[r²SCAN+U] Ge1 O9 V3 in Cc, monoclinic: conduction-band effective mass = 1.70 m_0
[SevenNet-l3i5 (machine-learned potential)] LiLuZn in P-62m: bulk modulus B0 = 51 GPa